DFT results

MoCoRu₂ in #123 by r2SCAN + spin-orbit coupling → orbital moments (spins along b, Co) 0.058 μB, orbital moments (spins along a, Co) 0.060 μB
Y₂VCo₁₆ in #160 by r2SCAN + spin-orbit coupling → orbital moments (spins along c, V) -0.008 μB, orbital moments (spins along a, V) -0.033 μB